Calculated properties

crystal, space group, case, method, remark, result
Li-Y-Ir compound LiY2Ir, Fm-3m, -, r2SCAN, -, reflectance at 450 nm 32 %; reflectance at 550 nm 35 %; reflectance at 633 nm 43 %; reflectance at 650 nm 44 %
Rh2GeS5, Pnnm, -, r2SCAN+rVV10, -, mean atomic volume 18 Å³/atom
Sc6NiSb2, P-62m, -, r2SCAN, -, d ln μ/d ln V of the magnetic moment μ 0.52; bulk modulus 78.3 GPa
C12H8AgN3O3S, P-1, -, r2SCAN+rVV10, -, calculated minimum vertical gap between the valence and conduction bands 2.23 eV
SrCu2Sb2, C2/m, -, r2SCAN, -, electronic DOS at the Fermi energy 0.15 per eV per atom
Y2Pt4In3Ge (yttrium platinum indium germanide), P-4m2, -, r2SCAN, -, electronic DOS at the Fermi energy 0.30 per eV per atom
Cd2P3I, C2/c, CB electrons, HSE06 with spin–orbit coupling, -, "(PF/τ)_max (300 K, abs(S) ≥ 100 μV/K) 4.4 ×10¹⁰ W/(m K² s); (PF/τ)_max (600 K, abs(S) ≥ 100 μV/K) 13 ×10¹⁰ W/(m K² s); (PF/τ)_max (900 K, abs(S) ≥ 100 μV/K) 35 ×10¹⁰ W/(m K² s)"
Mn-Pt compound Mn3Pt2, P4/mmm, "ε = +2% along [100], all other strain components zero", PET-OMat-S (machine-learned potential), not the ground state, strain energy 4.066 meV per atom; stress along the uniaxial loading direction (positive for tension) 4.343 GPa
ZnIn2TeS3, P1, -, r2SCAN with spin–orbit coupling, -, thermoelectric power of the undoped crystal at 900 K -474 uV/K
As2SO6, P21212, -, r2SCAN+rVV10 and r2SCAN, -, vibrational frequency with the highest IR intensity 644 cm-1; maximum IR mode intensity 1562 km/mol; total IR intensity 7344 km/mol; highest infrared-active longitudinal optical mode frequency 1304 cm-1
In2BiAs (indium bismuth arsenide), P-4m2, -, HSE06, doubtful: it includes the strain energy of another functional's geometry, ΔEf -0.2 eV per atom
PbMnIrO6 (lead manganese iridium oxide), P-31c, -, r2SCAN, -, Néel temperature 293 K; molecular-field ordering temperature 488 K; Weiss temperature -530 K; total magnon bandwidth W_mag 97 meV; maximum spin wave speed c_max 32 km/s